| Crystal | Symmetry | System | Method | Remark | Result |
|---|---|---|---|---|---|
| GeAs2Se4 | #166 | - | r2SCAN+rVV10 | - | bulk over shear modulus 1.50; longitudinal sound speed 3.84 km/s; transverse sound speed 2.28 km/s; mean sound speed 2.52 km/s; Debye temperature 265 K; minimum lattice thermal conductivity 0.58 W/(m K) |
| HgTl2O | R3m | - | r2SCAN | - | formation energy -0.49 eV/atom |
| BaAsH | P21/m | - | rSCAN | - | calculated band gap 0.81 eV |
| RaEuHfSnO6 | #216 | - | r2SCAN | - | field gradient Vzz (Ra) 0.00 ×10²¹ V/m²; field gradient Vzz (Eu) 0.00 ×10²¹ V/m²; field gradient Vzz (Hf) 0.00 ×10²¹ V/m²; field gradient Vzz (Sn) 0.00 ×10²¹ V/m²; field gradient Vzz (O) 4.94 ×10²¹ V/m²; field gradient's asymmetry (O) 0.56 |
| Cs6GaSb3 (cesium gallium antimonide) | #11 | - | r2SCAN+rVV10 | - | shear modulus 9 GPa; Young's modulus 23 GPa |
| Ba2NiPt4Sb3 (barium nickel platinum antimonide) | #115 | - | r2SCAN | - | plasma frequency 2.95 eV; rms Fermi velocity 4.17 ×10⁵ m/s; resistivity times mean free path 25.7 ×10⁻¹⁶ Ω m²; lowest plasma frequency 1.41 eV; highest plasma frequency 3.48 eV; resistivity times mean free path along best axis 19.0 ×10⁻¹⁶ Ω m² |
| CsAuTeSe2 | #15 | - | LDA | doubtful: it includes the strain energy of another functional's geometry | formation energy -0.39 eV/atom |
| Tl3Tb2ErSe6 (thallium terbium erbium selenide) | #12 | - | r2SCAN+rVV10 | - | mean Bader charge (Tl) 0.58 e; mean Bader charge (Tb) 1.87 e; mean Bader charge (Er) 1.89 e; mean Bader charge (Se) -1.22 e |
| HfZrCuSi4 (hafnium zirconium copper silicide) | #63 | - | r2SCAN | - | electrons per atom (filled shells, Si 3p) 2.8; band centre from the Fermi level (filled shells, Si 3p) -3.65 eV |
| C11H12Cl2N2OS2 | #2 | - | r2SCAN+rVV10 shifted to the HSE06 gap | - | refractive index at 589 nm (at 49° from b) 1.71; refractive index at 589 nm (at 11° from c) 1.88; refractive index at 589 nm (at 48° from b) 1.98 |
| Ca-Zn-Al compound CaZn2Al5 | #71 | - | r2SCAN | - | mean interband ε2 from 800 to 2500 nm 58 |
| ThRhP | P63/mmc | - | r2SCAN | - | calculated band gap 0.00 eV |
| ThCr2Si2-type SrRh2As2 | - | +3.6% uniaxial strain along [001] | CHGNet 0.3.0 (machine-learned potential) | - | lowest optical phonon at the zone centre (negative if imaginary) 53.83 cm⁻¹ |
| Hf-Ni-Li compound HfNi4Li | #216 | - | HSE06 | - | Poisson's ratio (Hill average) 0.294; longitudinal speed of sound in a polycrystal 5.320 km/s; transverse speed of sound in a polycrystal 2.871 km/s; elastic Debye temperature 411.3 K |
| RbHC4O4Cl6 | C2/c | - | r2SCAN+rVV10 | - | mean electron effective mass 3.20 m_e |
| MnPd8Al2 | Immm | - | r2SCAN + SOC | - | magnetic anisotropy energy 0.17 meV per magnetic atom; magnetic anisotropy field 1.3 T; magnetic hardness parameter 1.39; bound on the energy product 22 kJ/m³; spin magnetisation 0.33 T |
| antiperovskite Ba3SnO | #221 | inner-shell 3d5/2 electrons of Sn atoms | HSE06 | The crystal has few states at the Fermi level, so the lifted electron may raise that level in the supercell, and the energy with it. In r2SCAN such crystals' lines lay up to 0.8 eV above those with the electron taken out | binding energy from the Fermi level 481.39 eV |
| SnGeSi3 | C2/m | - | LDA | - | mean electron effective mass 0.23 m_e |
| CsFe4Al7O17 (cesium iron aluminum oxide) | #194 | - | r2SCAN+U | - | largest atomic moment 3.84 μB; magnetisation 0.00 T; lead of parallel spins over the best other order -70 meV per magnetic atom |
| cubic Ir(111)/orthorhombic ScAlO3(100) interface | - | - | r2SCAN+rVV10 | this method failed a lab check: work of separation | work of separation 1.60 J/m² |
| Mg2GaSbN4 | #31 | hole transport | r2SCAN + SOC | - | Seebeck coefficient at 300 K (doping 1e+18 per cm³) 654 μV/K; Seebeck coefficient at 300 K (doping 1e+19 per cm³) 457 μV/K; Seebeck coefficient at 300 K (doping 1e+20 per cm³) 266 μV/K; Seebeck coefficient at 300 K (doping 1e+21 per cm³) 110 μV/K |
| Gd2Ni2SnGe | P-6m2 | 1 + 1 superlattice | PET-OMat-S (machine-learned potential) | - | shear modulus (Hill average) 30.81 GPa; Young's modulus (Hill average) 81.46 GPa; highest zone-centre vibration of the computed cell 230.7 cm⁻¹; Poisson's ratio (Hill average) 0.322; longitudinal speed of sound in a polycrystal 3.707 km/s; transverse speed of sound in a polycrystal 1.900 km/s |
| BaCuSeF | P4/nmm | Br on Se's site | r2SCAN with HSE06 band edges | - | emission width at 300 K (hole capture at charge -1) 0.41 eV |
| In2F3 (indium fluoride) | #12 | - | r2SCAN | - | formation energy -2.25 eV/atom |
| Y-Pd-Ga compound Y4Pd3Ga16 | #123 | - | r2SCAN | - | mean Bader basin volume (Y) 15.5 Å³; mean Bader basin volume (Pd) 20.0 Å³; mean Bader basin volume (Ga) 18.6 Å³ |
| Ba2In2Te3 | R-3m | - | r2SCAN+rVV10 | - | shear modulus 18 GPa; Young's modulus 44 GPa |
| Na4BaCu3F12 (sodium barium copper fluoride) | #204 | - | r2SCAN+U | - | volume 12.9 Å³/atom |
| tetragonal yttrium oxide fluoride | - | vanadium incorporated on the Y sublattice | DD-RSH-CAM | - | transition level above valence band (-1/-2) 7.58 eV; transition level above valence band (-2/-3) 7.84 eV; transition level below conduction band (-2/-3) 0.57 eV; transition level above valence band (-3/-4) 7.90 eV; transition level below conduction band (-3/-4) 0.50 eV |
| cubic ZrO2(111)/WS2 monolayer interface | - | - | r2SCAN+rVV10 | it rests on a soft mode; this method missed its lab check | static permittivity of the film along the normal 37.4 |
| cubic lead cobalt tungstate | - | - | r2SCAN | - | volume 12.6 Å³/atom |
| Y-Ru compound Y5Ru3 | #140 | - | r2SCAN | - | interband ε2 (3 eV) 17; interband ε2 (5 eV) 5.1 |
| PuCoAl | Amm2 | - | r2SCAN | - | states at the Fermi level per eV per atom of its element (Pu 6d) 0.29; states at the Fermi level per eV per atom of its element (Pu 5f) 0.99; states at the Fermi level per eV per atom of its element (Co 3d) 0.48; states at the Fermi level per eV per atom of its element (Al 3p) 0.18 |